Calculated properties

Crystal  Space group  Theory  Remark  Result
beta-AgVO3  Cm  PBE+U  -  magnetic moment per formula unit 0.00 μB
monoclinic MgBa₂Cl₆  P2₁/c, no. 14  r2SCAN+rVV10  -  total spin moment 0.00 μB/formula unit
MgPd3Au  C2/c  r2SCAN  -  net magnetic moment 0.00 μB per formula unit
FeCoPt  I4mm  PBEsol  -  total spin moment 4.70 μB per formula unit
Ca9Ge2S8  Cm  r2SCAN  -  total spin moment 0.00 μB/formula unit
Te16SeO47  C2  r2SCANh  -  net moment per formula unit 0.00 μB
Mn2IrPt  C2/m  PBE  not the ground state  net magnetic moment 3.52 μB per formula unit
trigonal AlCo₂Si₂  P-3m1, no. 164  PBEsol  -  total spin moment 0.00 μB/formula unit